the Bethe-Salpeter equation (on r2SCAN's bands) predicts that NH4Cl3 in Pnma has an exciton singlet–triplet splitting of 774.4 meV, a S_1 exciton binding energy (BSE) of 2.692 eV, a first bright exciton energy above S_1 of 1766 meV and an offset above S_1 of the lowest singlet exciton that is not optically dark of 1733 meV.